Simulation summary

[HSE12] Ga₅NiTaTi (P4/mmm, no. 123) (remark: doubtful): unit cell volume (Z = 1) = 121.5 Å³
[DFT (PBEsol)] Fe₈Ta₃Mg (R3m, no. 160): unit cell volume (hexagonal axes, 36 atoms) = 454.2 Å³, volume per atom = 12.62 Å³
[DFT (PBEsol)] AlPd₃ (Pm3̄m, no. 221): unit cell volume = 57.03 Å³, number of formula units Z = 1
[DFT (PBEsol)] VZr₄N₄ (I4/m, no. 87): unit cell volume (18 atoms) = 221.2 Å³
[r²SCAN+rVV10] NaAl(CO₃)₂·10H₂O (P1̄, no. 2): unit cell volume (40 atoms) = 314.0 Å³
[SevenNet-l3i5+D3(BJ) (machine-learned potential)] MgSc2PbO6 (Imm2): unit cell volume (Z = 2) = 245.0 Å³
[DFT-LDA] Ga2SbAs (P-4m2): unit cell volume = 298.7 Å³, number of formula units Z = 3
[r²SCAN+D3(BJ)] MoNbS₄ (Amm2, no. 38): unit cell volume (12 atoms) = 224.6 Å³, volume per atom = 18.72 Å³
[DFT (r2SCAN)] Ir₃Ru₂Fe (P2₁/m, no. 11): unit cell volume = 163.9 Å³, number of atoms in the cell = 12
[DFT (r2SCAN)] CuNiSrSi (R3m, no. 160): unit cell volume (hexagonal axes, Z = 3) = 226.5 Å³
[DFT (r2SCAN)] Pt₄MoW (P4/mmm, no. 123): unit cell volume = 91.68 Å³, number of formula units Z = 1, volume per atom = 15.28 Å³
[EAM (force field)] Pt₅W (P6̄2m, no. 189): unit cell volume = 94.12 Å³, number of atoms in the cell = 6
[r²SCAN+U] FeSr₂O₃F (P4/nmm, no. 129): unit cell volume (14 atoms) = 196.4 Å³
[vdW-DF-cx] Ca₃SrTeS₃ (Amm2, no. 38): unit cell volume (16 atoms) = 413.8 Å³, volume per atom = 25.86 Å³
[WC] LiSc₂NaO₄ (C2/m, no. 12): unit cell volume (16 atoms) = 175.5 Å³
[r²SCAN+D3(BJ)-ATM] TiS2Br2 (C2/m): unit cell volume (20 atoms) = 485.2 Å³